Computed values

When rhombohedral Mg3Rh4Ga [R-3m] is calculated with DFT (r2SCAN), the shear modulus is 75.8 GPa, the Young's modulus of elasticity is 194 GPa, the transverse contraction ratio is 0.28, the crystallographic density Dx is 8.04 g/cm3, the hydrostatic bulk modulus is 148 GPa and the universal anisotropic index is 0.09.
We ran r2SCAN+rVV10 on C4H2F2N2O3 [P212121] and found that its K0 is 16 GPa.
We ran DFT (r2SCAN) on orthorhombic Au3Ga [Imm2] and found that its unscreened Drude plasma energy is 7.25 eV, its minimum principal-axis bare plasma energy ħω_p,min is 7.05 eV, its −ε′/ε″ (633 nm) is 1.2, its solar energy absorption of an opaque layer is 25 %, its fraction of daylight transmitted by a 10-nm-thick film is 30 % and its width of the hyperbolic frequency range is 0.00 eV.
When trigonal ordered Hf1.5Zr0.5NTe [P3m1] is calculated with hybrid DFT (HSE06), the heat of formation is -1.12 eV per atom.
We ran r2SCAN+rVV10 on orthorhombic CsYbAlSe3 [Cmcm] and found that its plasma frequency is 0.60 eV, its vF,rms is 1.49 ×10⁵ m/s, its electrical resistivity times electron MFP is 333 ×10⁻¹⁶ Ω m², its minimum unscreened plasma frequency is 0.23 eV, its plasma frequency along the direction where it is highest is 0.91 eV and its product of bulk resistivity and mean free path (ρ0λ) along the optimal axis is 150 ×10⁻¹⁶ Ω m².
We ran DFT (r2SCAN) on tetragonal Sc5Al2Sb [I4/mcm] and found that its magnitude of the Sb quadrupole coupling constant is 116 MHz and its highest Sb NQR frequency is 34.8 MHz.
When Na2MnCr2O6 [C2/m] is calculated with r2SCAN+U, the VBM offset between the two spin channels is 0.05 eV and the E_CBM(opposite spin) − E_CBM is 0.86 eV.
When rhombohedral RbNdO2 [R-3m] is calculated with DFT (r2SCAN), the per-axis rms displacement of Rb atoms from equilibrium at 0 K is 0.049 Å, the per-axis rms displacement of Nd atoms from equilibrium at 0 K is 0.033 Å and the per-axis rms displacement of O atoms from equilibrium at 0 K is 0.060 Å.